First-principles data

MgCuP (space group P6$_3$mc), (10$\bar{1}$0) facet, 10.2 Å film by DFT-LDA (remark: doubtful: it includes the strain energy of another functional's geometry) -> surface energy 1.14 J/m²
Fd-3m MgAl2O4(111) on P63/mmc Al5C3N(0001) by r2SCAN+rVV10 with HSE06 band edges -> valence offset (film less substrate) -2.53 eV, conduction offset (film less substrate) 2.44 eV
Hf$_3$Co$_6$Al$_2$ (space group Im$\bar{3}$m) by r2SCAN+SOC -> spin magnetisation 0.33 T
Fr2AcAgCl6 (space group Fm-3m) by r2SCAN+rVV10 -> mean Bader basin volume (Fr) 45.5 Å³, mean Bader basin volume (Ag) 18.6 Å³, mean Bader basin volume (Ac) 23.6 Å³, mean Bader basin volume (Cl) 34.2 Å³
TaWMo$_2$N$_4$ (space group Pmm2) by MS-PBEl (remark: doubtful: it includes the strain energy of another functional's geometry) -> formation energy -0.32 eV per atom
In$_3$AlP$_2$As$_2$ (space group Amm2), +0.5% uniaxial strain along [001] by r2SCAN+D3(BJ) -> volume 25.3 Å³ per atom
RbIBr3 (space group Pmmn) by r2SCAN+rVV10 -> states at the Fermi level 0.098 per eV per atom
InSc$_2$Hf (space group P4/mmm) by hybrid DFT (HSE06) -> formation energy -0.27 eV per atom
Tb$_2$TiO$_5$ (space group Pnma) by DFT (r2SCAN) -> isochoric specific heat at 298 K 0.346 J/(g K)
Hf$_4$CuGaC$_2$ (space group P$\bar{6}$m2) by DFT (r2SCAN) -> field gradient Vzz (Cu) -5.19 ×10²¹ V/m², field gradient's asymmetry (Cu) 0.00, quadrupole coupling size (Cu) 27.6 MHz, highest NQR line (Cu) 13.8 MHz, field gradient Vzz (Ga) -16.5 ×10²¹ V/m², field gradient's asymmetry (Ga) 0.00
Y$_5$Te$_5$Se$_2$ (space group C2/m) by r2SCAN+rVV10 -> interband ε2 (0.5 eV) 4.8, interband ε2 (0.75 eV) 4.4, interband ε2 (1 eV) 4.7, interband ε2 (1.25 eV) 3.3, interband ε2 (1.5 eV) 1.7, interband ε2 (2 eV) 1.1
delafossite CuGaO2 (space group R-3m), O vacancy by r2SCAN with HSE06 band edges (remark: further charges may be stable) -> transition level above valence band (+2/+1) 0.40 eV, transition level below conduction band (+2/+1) 2.05 eV, transition level above valence band (+1/0) 0.70 eV, transition level below conduction band (+1/0) 1.75 eV